compound & space group & functional & result \\
\hline
Y$_2$MnCrO$_7$ & Imma & r²SCAN+U & D$_{calc}$ 5.38 g/cm3; formation energy with respect to competing phases 18 meV/atom \\
SrAlGe & P-6m2 & GGA-PBE & volume per atom 25.8 Å3/atom \\
MnV3O5 & P21/m & r²SCAN+U & D$_{calc}$ 5.27 g/cm3; formation energy with respect to competing phases 38 meV/atom \\
LaMnSbO6 & P312 & r²SCAN+U & D$_{calc}$ 5.74 g/cm3; formation energy with respect to competing phases -44 meV/atom \\